- tetragonal Hf4VFe5 (space group #123): DFT-r2SCAN calculated bandgap energy 0.0 eV
- tetragonal Rb2Na2SeTe (space group #99), fixed K2Na2SeTe cell: DFT-HSE06 calculated bandgap energy 2.9 eV